| Formula | Space group | Functional | Result |
|---|---|---|---|
| orthorhombic AuYAs2 | Cmce | r²SCAN | energy above the ground-state hull 101 meV per atom; atomization energy per atom 4.15 eV per atom; DOS(E_F) 0.15 per eV per atom; γ_band 1.40 mJ/(mol K²); theoretical density 8.80 g cm⁻³; formation enthalpy with spin-orbit coupling -0.828 eV per atom |
| monoclinic Fe5Co3Ca2Sr6O24 | P2 | r2SCAN+U | energy above the ground-state hull 43 meV per atom; DOS(E_F) 0.09 per eV per atom; γ_band 8.8 mJ/(mol K²); theoretical density 5.33 g cm⁻³ |
| tetragonal Sn2Pd2LuLaLi2 | P-4m2 | r²SCAN | energy above the ground-state hull 24 meV per atom; atomization energy per atom 4.06 eV per atom; DOS(E_F) 0.016 per eV per atom; γ_band 0.32 mJ/(mol K²); theoretical density 8.20 g cm⁻³; formation enthalpy with spin-orbit coupling -0.792 eV per atom |
| orthorhombic Nb2HfC2 | Immm | r²SCAN | energy above the ground-state hull 45 meV per atom; atomization energy per atom 7.63 eV per atom; DOS(E_F) 0.27 per eV per atom; γ_band 3.20 mJ/(mol K²); theoretical density 9.28 g cm⁻³; formation enthalpy with spin-orbit coupling -0.745 eV per atom |
| tetragonal AgMgSc4 | P4/mmm | r²SCAN | energy above the ground-state hull 20 meV per atom; atomization energy per atom 3.54 eV per atom; DOS(E_F) 0.67 per eV per atom; γ_band 9.48 mJ/(mol K²); theoretical density 3.78 g cm⁻³ |
| monoclinic InY6Se3 | P21/m | r2SCAN+rVV10 | energy above the ground-state hull 82 meV per atom; atomization energy per atom 4.99 eV per atom; DOS(E_F) 0.51 per eV per atom; γ_band 12.1 mJ/(mol K²); theoretical density 5.47 g cm⁻³ |
| monoclinic Pt4Ni2Mo3 | C2/m | r²SCAN | energy above the ground-state hull 80 meV per atom; atomization energy per atom 5.65 eV per atom; DOS(E_F) 0.82 per eV per atom; γ_band 17.46 mJ/(mol K²); theoretical density 15.35 g cm⁻³; formation enthalpy with spin-orbit coupling -0.209 eV per atom |
| tetragonal YSbS | P4/nmm | r²SCAN | energy above the ground-state hull 47 meV per atom; atomization energy per atom 4.81 eV per atom; DOS(E_F) 0.07 per eV per atom; γ_band 0.51 mJ/(mol K²); theoretical density 5.62 g cm⁻³; formation enthalpy with spin-orbit coupling -1.601 eV per atom |
| orthorhombic CrHfB2 | Amm2 | r²SCAN | energy above the ground-state hull 227 meV per atom; atomization energy per atom 6.13 eV per atom; DOS(E_F) 0.07 per eV per atom; γ_band 0.68 mJ/(mol K²); theoretical density 9.97 g cm⁻³; formation enthalpy with spin-orbit coupling -0.579 eV per atom |
| monoclinic Au3Ag8 | C2/m | r²SCAN | energy above the ground-state hull 1 meV per atom; atomization energy per atom 3.08 eV per atom; DOS(E_F) 0.26 per eV per atom; γ_band 6.8 mJ/(mol K²); theoretical density 12.66 g cm⁻³; formation enthalpy with spin-orbit coupling -0.058 eV per atom |
| cubic AgPd4Y | F-43m | r²SCAN | energy above the ground-state hull 56 meV per atom; atomization energy per atom 4.46 eV per atom; DOS(E_F) 0.76 per eV per atom; γ_band 10.74 mJ/(mol K²); theoretical density 9.86 g cm⁻³ |
| SrPd2SnAs | P4/nmm | r²SCAN | energy above the ground-state hull 70 meV per atom; atomization energy per atom 4.01 eV per atom; DOS(E_F) 0.47 per eV per atom; γ_band 5.55 mJ/(mol K²); theoretical density 7.49 g cm⁻³; formation enthalpy with spin-orbit coupling -0.777 eV per atom |
| Zr8Co3Cu | C222 | r²SCAN | energy above the ground-state hull 50 meV per atom; atomization energy per atom 5.44 eV per atom; DOS(E_F) 1.04 per eV per atom; γ_band 29.5 mJ/(mol K²); theoretical density 7.22 g cm⁻³ |
| Sr10Bi3Sb3 | P-62m | r2SCAN+rVV10 | energy above the ground-state hull 2 meV per atom; atomization energy per atom 3.37 eV per atom; DOS(E_F) 0.05 per eV per atom; γ_band 1.8 mJ/(mol K²); theoretical density 5.24 g cm⁻³; formation enthalpy with spin-orbit coupling -1.147 eV per atom |
| tetragonal Ga4InAu3Sr2 | P-4m2 | r²SCAN | energy above the ground-state hull 9 meV per atom; atomization energy per atom 3.37 eV per atom; DOS(E_F) 0.39 per eV per atom; γ_band 9.2 mJ/(mol K²); theoretical density 8.80 g cm⁻³; formation enthalpy with spin-orbit coupling -0.625 eV per atom |
| orthorhombic GaV2Ti | Cmcm | r²SCAN | energy above the ground-state hull 53 meV per atom; atomization energy per atom 4.48 eV per atom; DOS(E_F) 0.98 per eV per atom; γ_band 9.24 mJ/(mol K²); theoretical density 6.17 g cm⁻³ |
| trigonal VNbCSe2 | P3m1 | r2SCAN+rVV10 | energy above the ground-state hull 95 meV per atom; atomization energy per atom 5.78 eV per atom; DOS(E_F) 0.21 per eV per atom; γ_band 2.50 mJ/(mol K²); theoretical density 6.46 g cm⁻³ |
| RhIrGe2 | Pmn21 | r²SCAN | energy above the ground-state hull 0.0 meV per atom; atomization energy per atom 5.54 eV per atom; DOS(E_F) 0.48 per eV per atom; γ_band 4.52 mJ/(mol K²); theoretical density 11.89 g cm⁻³; formation enthalpy with spin-orbit coupling -0.443 eV per atom |
| orthorhombic In2Au3Ag7 | Cmmm | r²SCAN | energy above the ground-state hull 101 meV per atom; atomization energy per atom 2.95 eV per atom; DOS(E_F) 0.27 per eV per atom; γ_band 7.6 mJ/(mol K²); theoretical density 11.07 g cm⁻³; formation enthalpy with spin-orbit coupling -0.016 eV per atom |
| rhombohedral ordered SnSb0.5As0.5 | R3m | r2SCAN+rVV10 | energy above the ground-state hull 89 meV per atom; atomization energy per atom 3.16 eV per atom; DOS(E_F) 0.40 per eV per atom; γ_band 1.90 mJ/(mol K²); theoretical density 6.90 g cm⁻³; formation enthalpy with spin-orbit coupling 0.035 eV per atom |
| tetragonal InRuBaP | P4/nmm | r2SCAN+rVV10 | energy above the ground-state hull 116 meV per atom; atomization energy per atom 4.58 eV per atom; DOS(E_F) 0.26 per eV per atom; γ_band 2.48 mJ/(mol K²); theoretical density 6.30 g cm⁻³ |
| BaAu3As3 | Pm-3n | r2SCAN+rVV10 | energy above the ground-state hull 133 meV per atom; atomization energy per atom 3.62 eV per atom; DOS(E_F) 0.31 per eV per atom; γ_band 5.18 mJ/(mol K²); theoretical density 8.91 g cm⁻³; formation enthalpy with spin-orbit coupling -0.367 eV per atom |
| orthorhombic Ir3Rh13 | Amm2 | r²SCAN | energy above the ground-state hull 54 meV per atom; atomization energy per atom 5.72 eV per atom; DOS(E_F) 1.40 per eV per atom; γ_band 52.6 mJ/(mol K²); theoretical density 14.34 g cm⁻³; formation enthalpy with spin-orbit coupling 0.031 eV per atom |
| monoclinic InZn2Ca2 | C2/m | r²SCAN | energy above the ground-state hull 55 meV per atom; atomization energy per atom 2.27 eV per atom; DOS(E_F) 0.57 per eV per atom; γ_band 6.70 mJ/(mol K²); theoretical density 4.34 g cm⁻³ |
| Fe3Rh2Ir3 | Pmmm | r²SCAN | energy above the ground-state hull 64 meV per atom; atomization energy per atom 5.89 eV per atom; DOS(E_F) 0.90 per eV per atom; γ_band 17.04 mJ/(mol K²); theoretical density 14.71 g cm⁻³; formation enthalpy with spin-orbit coupling -0.116 eV per atom |
| cubic GaCm3Br3 | Pm-3m | r2SCAN+rVV10 | energy above the ground-state hull 50 meV per atom; atomization energy per atom 4.16 eV per atom; DOS(E_F) 0.34 per eV per atom; γ_band 0.95 ×10⁻⁴ k_B/K per atom; theoretical density 8.57 g cm⁻³; total magnetic moment 0.00 μB per formula unit |
| Zr6CoNi | Amm2 | r²SCAN | energy above the ground-state hull 14 meV per atom; atomization energy per atom 5.62 eV per atom; DOS(E_F) 0.95 per eV per atom; γ_band 17.92 mJ/(mol K²); theoretical density 6.97 g cm⁻³ |
| Ni4CoO8 | C2/m | r2SCAN+U | energy above the ground-state hull 75 meV per atom; DOS(E_F) 0.12 per eV per atom; γ_band 3.6 mJ/(mol K²); theoretical density 5.40 g cm⁻³ |
| orthorhombic Au3LaCa2 | Cmmm | r²SCAN | energy above the ground-state hull 36 meV per atom; atomization energy per atom 3.90 eV per atom; DOS(E_F) 0.59 per eV per atom; γ_band 8.40 mJ/(mol K²); theoretical density 9.10 g cm⁻³; formation enthalpy with spin-orbit coupling -0.847 eV per atom |
| tetragonal Zr8Y | I4/mmm | r²SCAN | energy above the ground-state hull 113 meV per atom; atomization energy per atom 5.40 eV per atom; DOS(E_F) 1.58 per eV per atom; γ_band 33.57 mJ/(mol K²); theoretical density 6.26 g cm⁻³ |
| rhombohedral Cu3NiMg2 | R-3m | r²SCAN | energy above the ground-state hull 0.0 meV per atom; atomization energy per atom 3.43 eV per atom; DOS(E_F) 0.33 per eV per atom; γ_band 4.62 mJ/(mol K²); theoretical density 6.02 g cm⁻³ |
| hexagonal In3Au2 | P63/mmc | r²SCAN | energy above the ground-state hull 2 meV per atom; atomization energy per atom 3.11 eV per atom; DOS(E_F) 0.36 per eV per atom; γ_band 4.20 mJ/(mol K²); theoretical density 10.59 g cm⁻³; formation enthalpy with spin-orbit coupling -0.313 eV per atom |